| Formula | Symmetry | Theory | Result |
|---|---|---|---|
| monoclinic PaPb$_{2}$Cs$_{3}$S$_{6}$ | #12 | r2SCAN+rVV10 | volume of the conventional unit cell (Z = 2) 741.8 Å³; volume per atom 30.91 Å³ |
| CoSn-type PbRh | - | r2SCAN+rVV10 | volume of the conventional unit cell 124.0 Å³; number of formula units Z 3 |
| monoclinic LiPoO$_{2}$Br | #11 | r2SCAN | volume of the conventional unit cell (Z = 2) 187.4 Å³ |
| cubic Zn$_{3}$CdS$_{4}$ | #215 | r2SCAN+D3(BJ) | volume of the conventional unit cell 164.8 Å³; number of atoms in the cell 8 |